We ran DFT-PBEsol on gallium monophosphide ((001) in-plane biaxial strain of -1.6%) and found that its mean electron mass is 0.30 m_e. In experiments on GaP (F-43m), the electron mass is 0.25 m_e (n-type, cyclotron mass, B along [100], pulsed-field cyclotron resonance). When SnSiO4 [I41md] is calculated with DFT-PBEsol, the mean electronic relative permittivity is 4.024, the long-wavelength refractive index (mean over directions) is 2.006 and the birefringence (extraordinary less ordinary index) is 0.080. We ran r2SCAN+rVV10 on S8Ta3W [R3m, #160] and found that its density is 7.12 g/cm³, its energy above competing phases is 11 meV/atom and its states at Fermi level is 0.55 per eV per atom. When As2ClLiO3 [P6mm, #183] is calculated with hybrid DFT (HSE06), the theoretical least direct gap is 5.64 eV. We ran r2SCAN+rVV10 on Br3Cl2Ho5O5 [P4/nmm, #129] (remark: 4f moments left out) and found that its net moment is 0.00 μB/atom. We ran phonons alone in PBEsol, at 300 K on Au4Cd2Na [I4/mmm, #139] and found that its mean free path of electrons at 300 K is 21.1 nm. We ran DFT (r2SCAN) on Li2Ba [P63/mmc] and found that its energy of formation is 0.00 eV/atom. We ran hybrid DFT (HSE06) on rock-salt lithium chloride [Fm-3m, #225] (at 7.5 GPa) and found that its theoretical smallest direct gap is 8.677 eV. In experiments on LiCl (NaCl structure, Fm-3m) at ambient pressure, the band gap is 9.4 eV.